Simulation summary

1. MgCdTe2 (space group Amm2): r2SCAN and r2SCAN+rVV10 (remark: signs depend on the cell's orientation) ionic Pockels tensor component r42^ion 1.20 pm/V, ionic Pockels tensor component r51^ion -0.79 pm/V, ionic Pockels tensor component r23^ion 0.49 pm/V, ionic Pockels tensor component r13^ion -0.21 pm/V, ionic Pockels tensor component r33^ion 0.24 pm/V
2. BaS3 (space group P21212): r2SCAN and r2SCAN+rVV10 (remark: signs depend on the cell's orientation) ionic Pockels tensor component r41^ion -0.25 pm/V, ionic Pockels tensor component r63^ion -0.10 pm/V, ionic Pockels tensor component r52^ion 0.54 pm/V
3. VIrGe (space group F-43m): r2SCAN (remark: signs depend on the cell's orientation) ionic Pockels tensor component r41^ion -0.63 pm/V
4. La3ScO6 (space group Cmc21): r2SCAN (remark: signs depend on the cell's orientation) ionic Pockels tensor component r33^ion 2.72 pm/V, ionic Pockels tensor component r23^ion -1.98 pm/V, ionic Pockels tensor component r51^ion -0.94 pm/V, ionic Pockels tensor component r13^ion -0.93 pm/V, ionic Pockels tensor component r42^ion -0.69 pm/V